Q: What does r²SCAN give for La2InGa3 (Fmmm)?
A: The electronic DOS at the Fermi energy is 0.46 per eV per atom.

Q: What does r²SCAN give for LaScAg (P4/nmm, No. 129)?
A: The electronic DOS at the Fermi energy is 0.94 per eV per atom.

Task: estimate the r²SCAN result for LaMg2Ir (Cmcm, No. 63).
Answer: electronic DOS at the Fermi energy 0.70 per eV per atom

Task: estimate the r²SCAN result for ZrCrB2 (Amm2, No. 38).
Answer: electronic DOS at the Fermi energy 0.086 per eV per atom

Q: What does r²SCAN give for La4Ir (Cmce, No. 64)?
A: The electronic DOS at the Fermi energy is 0.99 per eV per atom.

Task: estimate the r²SCAN result for La5Sn3Cl (P63/mcm, No. 193).
Answer: electronic DOS at the Fermi energy 0.42 per eV per atom

Q: What does r²SCAN give for CaRh2Al2 (P4/mbm, No. 127)?
A: The electronic DOS at the Fermi energy is 0.27 per eV per atom.

Q: What does r²SCAN give for MgAu3Sn (Pmmn, No. 59)?
A: The electronic DOS at the Fermi energy is 0.31 per eV per atom.

Task: estimate the r²SCAN+rVV10 result for MnAlTe4 (P2/m, No. 10).
Answer: electronic DOS at the Fermi energy 0.44 per eV per atom

Q: What does r²SCAN give for Ni2AuTe3 (P-3m1)?
A: The electronic DOS at the Fermi energy is 0.33 per eV per atom.

Q: What does r²SCAN give for Ta3Pd2Pt2 (Cmmm, No. 65)?
A: The electronic DOS at the Fermi energy is 0.54 per eV per atom.

Q: What does r²SCAN give for Hf2TiN2 (Pnma, No. 62)?
A: The electronic DOS at the Fermi energy is 0.35 per eV per atom.